Q: What does PET-OMat-S (machine-learned potential) give for monoclinic CaNiPt3S5O3 (Cm) (remark: not the ground state)?
A: The unit cell volume is 504.5 Å³ and the number of formula units Z is 2.

Q: What does PBEsol give for trigonal Ga2SbP3 (P3m1)?
A: The unit cell volume (12 atoms) is 271.3 Å³.

Task: estimate the r2SCAN+SOC result for rhombohedral Ta2W3Ti2 (R-3m).
Answer: volume of the conventional unit cell (hexagonal axes, Z = 3) 346.6 Å³

Task: estimate the PBEsol result for orthorhombic In4GaAs5 (Imm2).
Answer: unit cell volume 540.4 Å³ and number of formula units Z 2

Task: estimate the r2SCAN+rVV10 result for Na2Sn3GeAs4 (Cm).
Answer: volume of the unit cell 492.8 Å³ and number of atoms in the cell 20

Q: What does r2SCAN give for tetragonal niobium phosphide (I4_1md)?
A: The cell volume is 128.9 Å³ and the number of atoms in the cell is 8.

Q: What does r2SCAN give for hexagonal molybdenum digermanide (P6_222)?
A: The unit-cell volume (9 atoms) is 135.4 Å³ and the volume per atom is 15.04 Å³.

Task: estimate the PBE result for FeSc(BO3)2 (R-3).
Answer: conventional cell volume (hexagonal axes, Z = 3) 293.1 Å³

Task: estimate the r2SCAN result for rhombohedral SrHf(BO3)2 (R-3).
Answer: unit-cell volume (hexagonal axes) 363.6 Å³ and number of atoms in the cell 30

Q: What does HSE06 give for cubic BaWO3 (Pm-3m)?
A: The volume of the unit cell is 65.20 Å³ and the number of atoms in the cell is 5.

Q: What does r2SCAN give for tetragonal Ir2OsO6 (P4_2/mnm)?
A: The unit cell volume (18 atoms) is 191.3 Å³.

Task: estimate the PET-OMat-S (machine-learned potential) result for monoclinic TaTi3Si3Ge (Pm).
Answer: unit cell volume 122.7 Å³, number of formula units Z 1 and volume per atom 15.33 Å³